With DFT-HSE06, we obtain for Gd substituting for Ti in gamma-TiAl (space group P4/mmm) (1 in 16) a near-Fermi-level density of states (DOS, window half-width ≈ 0.4 eV) of 0.419 states/eV per atom, a DOS spin polarization near EF of 4.98 %, a net magnetic moment of the simulation cell (spin only) of 9.149 μB and a largest on-site spin moment of 7.463 μB.
With r²SCAN+rVV10, we obtain for Sc6BiSe3 (space group #11) a near-Fermi-level density of states (DOS, window half-width ≈ 0.4 eV) of 0.655 states/eV per atom.
Calculations on Bi substituting for Sb (next to 3 Cr and 3 Fe) in CrFe3Sb4 (space group P-3m1) (1 in 16) with WC yield a near-Fermi-level density of states (DOS, window half-width ≈ 0.4 eV) of 1.145 states/eV per atom, a DOS spin polarization near EF of -45.32 %, a net magnetic moment of the simulation cell (spin only) of 37.78 μB and a largest on-site spin moment of 3.278 μB.
Calculations on Hf_Zr in Zr2Ir2NiCuAl2 (space group #115) (dopant: Hf, 12.5%) with DFT-PBEsol yield a near-Fermi-level density of states (DOS, window half-width ≈ 0.4 eV) of 0.624 states/eV per atom.
With DFT-r2SCAN, we obtain for V_Ag^0 in AgGa3Al (space group #186) (calculated in a cell of 40 atoms) (remark: doubtful) a near-Fermi-level density of states (DOS, window half-width ≈ 0.4 eV) of 0.322 states/eV per atom.
Calculations on Sb substituting for Sn in Sn2GeTe4 (space group P-1) (1 in 10) with SOGGA yield a near-Fermi-level density of states (DOS, window half-width ≈ 0.4 eV) of 0.397 states/eV per atom.
Calculations on LaMnAl11 (space group #2) with DFT (LDA) yield a near-Fermi-level density of states (DOS, window half-width ≈ 0.4 eV) of 0.466 states/eV per atom.
Calculations on Nb6C2ON3 (space group #8) with DFT-HSE06 yield a near-Fermi-level density of states (DOS, window half-width ≈ 0.4 eV) of 0.114 states/eV per atom and an alloy formation enthalpy from the Amm2 parent compounds Nb3CN2 and Nb3CO2 of -59.45 meV per atom.
Calculations on Zn_Au^0 in Au4Zn3In (space group #123) (calculated in a cell of 32 atoms) with r²SCAN+SOC yield a near-Fermi-level density of states (DOS, window half-width ≈ 0.4 eV) of 0.230 states/eV per atom.
Calculations on Pb_Bi in Pt5GaBi (space group #123) (1 of 4 replaced) with DFT-HSE06 yield a near-Fermi-level density of states (DOS, window half-width ≈ 0.4 eV) of 0.258 states/eV per atom.
With AM05, we obtain for Ni5Sn (space group R32) (spins alternating (10-10) planes) a near-Fermi-level density of states (DOS, window half-width ≈ 0.4 eV) of 1.521 states/eV per atom and a largest on-site spin moment of 0.000 μB.
Calculations on a neutral Ni vacancy (site 1 of 2) in Ni3Ag3Sn2 (space group Pmm2) (32-atom cell) with DFT (LDA) yield a near-Fermi-level density of states (DOS, window half-width ≈ 0.4 eV) of 0.603 states/eV per atom.
With DFT-PBEsol, we obtain for Al6GaN3As4 (space group R3m) a near-Fermi-level density of states (DOS, window half-width ≈ 0.4 eV) of 0.113 states/eV per atom.
With r²SCAN+rVV10, we obtain for Ta_Pt in 1T-platinum diselenide (1 of 18 replaced) a near-Fermi-level density of states (DOS, window half-width ≈ 0.4 eV) of 0.260 states/eV per atom.
With TM, we obtain for Hf3GeCN (space group P-3m1) a near-Fermi-level density of states (DOS, window half-width ≈ 0.4 eV) of 0.304 states/eV per atom.
Calculations on Fe6Co (space group #166) with GAM yield a near-Fermi-level density of states (DOS, window half-width ≈ 0.4 eV) of 0.628 states/eV per atom, a DOS spin polarization near EF of -55.48 % and a largest on-site spin moment of 2.683 μB.
With r²SCAN+rVV10, we obtain for La3Y3Zn3Al2Ga (space group #44) a near-Fermi-level density of states (DOS, window half-width ≈ 0.4 eV) of 0.680 states/eV per atom.
Calculations on V_B^0 in BaCo2B2 (space group #139) (calculated in a cell of 25 atoms) with DFT-PBEsol yield a near-Fermi-level density of states (DOS, window half-width ≈ 0.4 eV) of 0.622 states/eV per atom.
With HSE12s, we obtain for Cd_Ag (next to 6 Ag and 6 Co) in Co5Ag3 (space group #1) (1 of 12 replaced) (remark: doubtful: the cells may be in different spin or electronic states, so their differences needn't come from the stated change) a near-Fermi-level density of states (DOS, window half-width ≈ 0.4 eV) of 0.229 states/eV per atom, a DOS spin polarization near EF of -10.75 %, a net magnetic moment of the simulation cell (spin only) of 43.19 μB and a largest on-site spin moment of 2.390 μB.
Calculations on Sb_Pb in Y3PbC (space group #221) (1 of 8 replaced) with DFT-PBEsol yield a near-Fermi-level density of states (DOS, window half-width ≈ 0.4 eV) of 0.442 states/eV per atom.
With DFT-r2SCAN, we obtain for Nb3VAu2 (space group #12) a near-Fermi-level density of states (DOS, window half-width ≈ 0.4 eV) of 0.686 states/eV per atom and a total energy with respect to the Amm2-ordered phase of 1.006 meV per atom.
Calculations on a neutral Fe vacancy (site 2 of 4) in Fe15Si (space group Pm-3m) (32-atom cell) with DFT-r2SCAN yield a near-Fermi-level density of states (DOS, window half-width ≈ 0.4 eV) of 0.616 states/eV per atom, a DOS spin polarization near EF of -47.34 %, a net magnetic moment of the simulation cell (spin only) of 75.92 μB and a largest on-site spin moment of 2.935 μB.
Calculations on FeIr2Ni8 (space group #12) with DFT-HSE06 yield a near-Fermi-level density of states (DOS, window half-width ≈ 0.4 eV) of 0.372 states/eV per atom, a DOS spin polarization near EF of -34.34 % and a largest on-site spin moment of 3.471 μB.
Calculations on a neutral Cu vacancy (next to 8 Au, 2 Cu and 2 Ni) in NiAu4Cu3 (space group Pmmm) (32-atom cell) with DFT-PBEsol yield a near-Fermi-level density of states (DOS, window half-width ≈ 0.4 eV) of 0.530 states/eV per atom.